Computed values

* P3121 Te(10-10) on Fm-3m Ar(100): r²SCAN+rVV10 with HSE06 band edges valence-band edge of the film above that of the substrate 6.25 eV, conduction-band edge of the film above that of the substrate -3.75 eV
* BiInO3(100) grown on MgAl2O4(110): r²SCAN+rVV10 with HSE06 band edges valence-band edge of the film above that of the substrate 0.887 eV, conduction-band edge of the film above that of the substrate -2.54 eV
* K2PdCl4(100) grown on InP(111)A, fit 3: r²SCAN+rVV10 with HSE06 band edges valence-band edge of the film above that of the substrate -2.27 eV, conduction-band edge of the film above that of the substrate -0.606 eV
* R-3m Tl2O(0001) on R-3m RbErS2(0001): r²SCAN+rVV10 with HSE06 band edges (remark: 4f levels left out) valence-band edge of the film above that of the substrate -0.909 eV, conduction-band edge of the film above that of the substrate -3.11 eV